First-principles data

Calculations on ZnFeAuSe3 in Cm with r²SCAN+rVV10 yield a total spin moment per formula unit of 0.00 μB.
With r2SCAN, we obtain for CaCo6As4 in P-6m2 a total spin moment per formula unit of 0.00 μB.
Calculations on SmRh2 in Fd-3m with r²SCAN0 (remark: 4f moments left out) yield a total spin moment per formula unit of 0.00 μB.
With r2SCAN, we obtain for Cd4ZnSe5 in I-4 a total spin moment per formula unit of 0.00 μB.
With PBEsol, we obtain for Ni2Co3Ga in Cmmm (remark: another spin order may be lower) a total spin moment per formula unit of 5.18 μB.
Calculations on CdGa2SnAs4 in I-42m with r2SCAN yield a total spin moment per formula unit of 0.00 μB.
Calculations on TmPtGa5 in P4/mmm with r2SCAN (remark: 4f moments left out) yield a total spin moment per formula unit of 0.00 μB.
With r²SCAN+rVV10, we obtain for Pr2UN3 in C2/m (remark: 4f moments left out) a total spin moment per formula unit of 0.00 μB.